First-principles data

We ran a constant relaxation time in r2SCAN with spin-orbit coupling on PbSb2Te4 (R-3m) (temperature: 900, doping: 20) and found that its S (n-type, 10²⁰ cm⁻³, 900 K, constant τ) is -194 uV/K and its thermopower at 900 K for hole doping of 10²⁰ cm⁻³ within the constant scattering time approximation is 218 uV/K.